Computed values

## C18H10F2N2O4 in P-1, #2, at 3 GPa
rVV10 results
density of states within about 0.4 eV of the Fermi level: 0.080 states/eV per atom